Computed values

rhombohedral Ge$_4$PbSi$_3$ (R3m) | HSE06 | cell volume (hexagonal axes, 24 atoms): 566.8 Å³